compound & symmetry & system & functional & remark & result \\
\hline
Cu2SiO4 & I-42d & biaxial ε_∥ = -0.8%, (001) plane & r²SCAN & - & DOS within ~0.4 eV of E_F 0.361 states/eV per atom; spin polarisation near the Fermi level -83.47 %; largest local magnetic moment (spin contribution) 0.694 μ_B; energy relative to the unstrained structure 0.329 meV/atom; mean in-plane stress (negative in compression) -0.621 GPa \\
ThV2O6 & C2/m & - & r2SCAN+U & - & average Bader volume per Th atom 18.1 Å³; average Bader volume per V atom 6.8 Å³; average Bader volume per O atom 13.1 Å³ \\
Rb3Au3Sb2 & R-3m & - & r2SCAN with spin–orbit coupling & The undoped crystal's own electrons and holes change the coefficient by 10 μV/K or more up to 10¹⁸ per cm³ at 900 K, and the second set's often at heavier doping and lower temperature too. Those values hang on the gap, and on giving electrons and holes the same relaxation time. r2SCAN usually makes a gap too narrow. HSE06 gives these bands a gap of 1.46 eV & intrinsic σ/τ along the a axis at 900 K 0.0082 ×10¹⁸ per Ω m s; intrinsic c-axis conductivity per unit relaxation time (σ_c/τ) at T = 900 K 0.0041 ×10¹⁸ per Ω m s \\
Sn3Te4 & R-3m & neutral interstitial Ne, tin-rich, 28 atoms/cell & HSE & doubtful: it includes the strain energy of another functional's geometry & defect formation energy 0.68 eV \\
InHf2Te4 & P2/m & - & r2SCAN+rVV10 & - & modulus of rigidity 22.1 GPa; elastic modulus (E) 52.8 GPa; Poisson's ratio 0.19; ρ 7.32 g/cc; bulk modulus (K) 26.4 GPa; universal anisotropy 1.4 \\
ErZnSn2 & P4/nmm & - & r²SCAN & - & average Bader charge of Er 1.46 e; average Bader charge of Zn -0.19 e; average Bader charge of Sn -0.63 e \\
Ca3Y5S8 & R-3m & - & r²SCAN & - & stiffness coefficient c11 153 GPa; stiffness coefficient c12 40.8 GPa; stiffness coefficient c13 58.3 GPa; stiffness coefficient c33 135 GPa; stiffness coefficient c44 72.4 GPa; stiffness coefficient c14 -24.2 GPa \\
MnCl2·2H2O & C2/m & - & GW (G0W0@r2SCAN) & - & calculated E_gap 6.42 eV \\